We ran r²SCAN on Li6Ag5Zn (C2/m) and found that its unscreened Drude plasma energy is 6.93 eV, its smallest eigenvalue of the unscreened plasma frequency tensor is 6.50 eV, its lowest-energy plasmon is 7.58 eV, its plasmonic quality factor −ε_1/ε_2 at 633 nm is 2.8, its solar absorptivity of the opaque material is 14 % and its VLT (10 nm film) is 38 %. We ran r²SCAN on Ca₂Pt₃AgGa₄ intermetallic (P4̄m2) and found that its unscreened Drude plasma energy is 4.76 eV, its smallest eigenvalue of the unscreened plasma frequency tensor is 3.80 eV, its lowest-energy plasmon is 12.24 eV, its plasmonic quality factor −ε_1/ε_2 at 633 nm is 1.0, its solar absorptivity of the opaque material is 29 % and its VLT (10 nm film) is 36 %.